Calculated properties

AlGdO3 perovskite by HSE12s (remark: other calculations of this phase find no net moment) -> total spin moment 7.0 μB per formula unit
Mn2YbSb2 (space group #164) by HSE06 -> total magnetic moment per formula unit 0.00 μB
In2Zn5Te8 (space group #5) by r²SCAN+rVV10 -> magnetic moment per formula unit 0.00 μB
PdMnTe4 (space group #12) by r2SCAN (remark: other calculations of this phase find no net moment) -> net moment per formula unit 3.25 μB
Sr2Ca6Mn8O21 (space group P1) by r²SCAN+U -> magnetic moment per formula unit 30.00 μB
ZrRuPb2O6 (space group #87) by PBEsol (remark: another spin order may be lower) -> magnetic moment per formula unit 2.0 μB
CoPd4Zn (space group P4/mmm) by PBEsol+SOC (remark: another spin order may be lower) -> M_tot 2.71 μB per formula unit
SiS2 (space group #137) by HSE06+D3 -> magnetic moment 0.00 μB/formula unit
Pt2HgSe3 (space group #164) by HSE06+D3 -> total spin moment per formula unit 0.00 μB
IOCl (space group #4) by r²SCAN+rVV10 -> net moment per formula unit 0.00 μB
K2Cs2TeO5 (space group #136) by r²SCANh -> magnetic moment per formula unit 0.00 μB
CuAu3Re (space group #15) by PBEsol (remark: another spin order may be lower) -> total magnetic moment 1.28 μB per formula unit
CrPtO2 (space group C2/m) by PBEsol -> M_tot 0.00 μB per formula unit
ZnMgB4C4 (space group #10) by HSE06 -> magnetic moment 0.00 μB per formula unit
InTeBr (space group P21/c) by r²SCAN+rVV10 -> total magnetic moment 0.00 μB/formula unit
AgCaBa (space group #62) by r2SCAN -> net magnetic moment 0.00 μB per formula unit
MnNaCsF6 (space group #216) by r2SCAN (remark: another spin order may be lower) -> magnetic moment per formula unit 3.00 μB
FeMo3S4 (space group P-1) by r2SCAN -> magnetic moment 0.00 μB/formula unit
IrMgNaH6 (space group #216) by r2SCAN -> total magnetic moment 0.00 μB per formula unit
Ni7Co4Fe (space group #2) by PBEsol -> magnetic moment per formula unit 13.70 μB
CoFeTa2SiSb (space group #31) by r²SCAN+rVV10 -> magnetic moment per formula unit 0.00 μB
CoMn5 (space group #123) by r2SCAN -> total magnetic moment per formula unit 4.66 μB
Bi3LuO6 (space group #2) by r²SCAN+U -> magnetic moment per formula unit 0.00 μB
CrAu2FeO4 (space group #166) by r²SCAN+U (remark: the magnetic order is undecided) -> magnetic moment per formula unit 3.00 μB
Zn35CuO36 (space group #156) by r2SCAN (remark: the magnetic order is undecided) -> total spin moment 1.00 μB/formula unit
EuKSi (space group #63) by r²SCAN+rVV10 -> M_tot 7.47 μB per formula unit
Co2Ir (space group #227) by HSE06 (remark: another spin order may be lower) -> net magnetic moment 4.93 μB per formula unit
PbK2H2S3 (space group #1) by r2SCAN -> total spin moment 0.00 μB/formula unit
YMn2Ge2 (space group I4/mmm) by r²SCAN+rVV10 -> net magnetic moment 0.00 μB/formula unit
Li4NaH5 (space group #166) by r2SCAN -> net magnetic moment 0.00 μB/formula unit
tetragonal Be12Ti by r2SCAN -> magnetic moment per formula unit 0.00 μB
211 MAX phase AlV2C by r2SCAN -> M_tot 0.00 μB per formula unit